Calculated properties

r2SCAN+rVV10 gives K₂CaCeTe₄ in P2/m a unit-cell volume (Z = 1) of 289.7 Å³.
PET-OMat-S (machine-learned potential) gives Rb2CdPb in Cmcm a unit-cell volume of 723.3 Å³ and a number of atoms in the cell of 16.
r2SCAN+rVV10 gives SrY2Te4 in P2/m a unit-cell volume (Z = 1) of 254.5 Å³ and a volume per atom of 36.35 Å³.
HSEsol gives V₂Al in I4/mmm a unit-cell volume of 81.63 Å³ and a number of atoms in the cell of 6.
DFT-r2SCAN gives Sc₅Re₈Si₁₂ in Amm2 a unit-cell volume of 1486 Å³ and a number of formula units Z of 4.
DFT (LDA) gives Zn₂SeTe in P-4m2 a unit-cell volume of 98.05 Å³ and a number of formula units Z of 1.
HSEsol gives Mg₂Ni₃O₈ in C2/m a unit-cell volume (26 atoms) of 242.6 Å³.
DFT-r2SCAN predicts that Hg₄Zn₂N in P-3m1 has a unit-cell volume (7 atoms) of 132.8 Å³.
EAM (force field) predicts that Ni₅Pd₃Au₆Al₂ in C2 has a unit-cell volume (32 atoms) of 474.1 Å³.
DFT-r2SCAN predicts that La₅NiPb₃ in P6₃/mcm has a unit-cell volume of 579.8 Å³ and a number of atoms in the cell of 18.
DFT-PBEsol gives CsRbCaH₄ in I4mm a unit-cell volume (14 atoms) of 300.5 Å³.
r2SCAN+U predicts that cesium manganate in Cc has a unit-cell volume (Z = 4) of 600.6 Å³.
DFT (LDA) predicts that WAl₄ in I4/m has a unit-cell volume of 147.9 Å³ and a number of formula units Z of 2.
DFT-PBEsol gives magnesium fluorosilicate in Fm-3m a unit-cell volume (32 atoms) of 395.1 Å³ and a volume per atom of 12.35 Å³.
MACE-MPA-0 (a learned potential that was trained on PBE), at its own relaxed structure and not DFT's gives Heusler Ru₂MnSi in Fm-3m a unit-cell volume of 208.3 Å³, a number of formula units Z of 4 and a volume per atom of 13.02 Å³.
r2SCAN+rVV10 predicts that RbOH in Amm2 has a unit-cell volume (6 atoms) of 93.90 Å³.
SCAN gives calcium sulfate in F-43m a unit-cell volume of 607.5 Å³ and a number of atoms in the cell of 24.
DFT-PBEsol predicts that Zr₂V₂MoIr in Cmcm has a unit-cell volume (24 atoms) of 395.4 Å³.
DFT (LDA) gives Zn2PBr in R3m a unit-cell volume (hexagonal axes, 12 atoms) of 267.8 Å³.
r2SCAN+U gives NaY₈Mn₇O₂₄ in P-1 a unit-cell volume of 449.6 Å³, a number of formula units Z of 1 and a volume per atom of 11.24 Å³.
DFT-r2SCAN gives HfNbCGe in P-3m1 a unit-cell volume (Z = 2) of 120.3 Å³.
DFT-r2SCAN gives Pd₂Co₃Ni₂ in R3m a unit-cell volume (hexagonal axes, 21 atoms) of 253.8 Å³.
r2SCAN+rVV10 predicts that LiVO2(OH)2 in P21 has a unit-cell volume (Z = 2) of 164.0 Å³ and a volume per atom of 10.25 Å³.
DFT-PBEsol gives ZrWC in Ima2 a unit-cell volume (12 atoms) of 156.7 Å³ and a volume per atom of 13.06 Å³.
PET-OMAD-S (machine-learned potential) predicts that NbGeCSi in P3m1 has a unit-cell volume (4 atoms) of 64.49 Å³.
revTPSS predicts that Na₂SrTi₃Se₆ in C2/m has a unit-cell volume of 525.8 Å³ and a number of atoms in the cell of 24.
SevenNet-0 (machine-learned potential) gives platinum monoboride in P-3m1 (remark: doubtful: it relaxed to a cell whose proportions differ from the given one's by over 8%) a unit-cell volume (4 atoms) of 46.07 Å³ and a volume per atom of 11.52 Å³.
DFT-r2SCAN gives K₃Na₃H₂Te₂ in R-3m a unit-cell volume (hexagonal axes) of 773.4 Å³, a number of atoms in the cell of 30 and a volume per atom of 25.78 Å³.
r2SCAN+rVV10 predicts that RbKSn2O3 in R-3m has a unit-cell volume (hexagonal axes) of 457.2 Å³ and a number of atoms in the cell of 21.
DFT-r2SCAN predicts that La₂GaInO₆ in R-3 has a unit-cell volume (hexagonal axes) of 388.5 Å³ and a number of formula units Z of 3.
r2SCAN+U gives Ba2Y2Mn4O11 in Cmmm a unit-cell volume of 467.8 Å³ and a number of formula units Z of 2.
DFT-r2SCAN gives Sr₂ScO₂(AsO₄) in Cmc2₁ a unit-cell volume (Z = 4) of 600.8 Å³.